First-principles data

| crystal | space group | theory | spin moment of Ti [μB] | spin moment of Ni [μB] |
|---|---|---|---|---|
| B2 TiNi | Pm-3m | DFT-PBE | 0.00 | 0.00 |